Simulation summary

[Boltzmann equation in r2SCAN] CsIn(TeO3)BrCl (space group P-1), temperature: 300: mean width of the phonons, as a share of their frequency, at 300 K by the Boltzmann equation in r2SCAN = 9.02 %
[r2SCAN+rVV10] CaInTe2 (calcium indium telluride) (space group P4/mmm): permittivity at 633 nm (ε1) = 9.7, permittivity at 633 nm (ε2) = 8.5
[r²SCAN] FrAcO2 (francium actinium oxide) (space group P6_3/mmc): hole mass (in the ab plane) = 2.3 m_e, hole mass (along c) = 8.7 m_e
[r2SCAN+rVV10] PdIn10S10 (space group Pbam): nearest neighbours (In–S) = 2.41 Å, nearest neighbours (Pd–In) = 2.57 Å
[r²SCAN] La2Pd2Pb intermetallic (space group P4/mbm): field gradient Vzz (La) = 3.15 ×10²¹ V/m², field gradient's asymmetry (La) = 0.20, quadrupole coupling size (La) = 15.7 MHz, highest NQR line (La) = 3.35 MHz, field gradient Vzz (Pd) = 12.9 ×10²¹ V/m², field gradient's asymmetry (Pd) = 0.19
[r²SCAN] A15 Ti3Ir (space group Pm-3n): lattice constant a = 4.995 Å, density = 8.947 g/cm³, mean distance to the nearest neighbour = 2.571 Å, mean distance from Ir to its 12 nearest neighbours = 2.793 Å [expt.: a = 5 Å (A15)]
[r2SCAN+U] Sc3TiO6 (scandium titanium oxide) (space group P-1) (remark: has imaginary modes): most imaginary phonon frequency = -74 cm-1, highest phonon frequency = 717 cm-1, highest longitudinal phonon frequency at gamma = 717 cm-1
[r²SCAN] MnFe8 intermetallic (space group I4/mmm): mean energy of a set of vacancies = 1.59 eV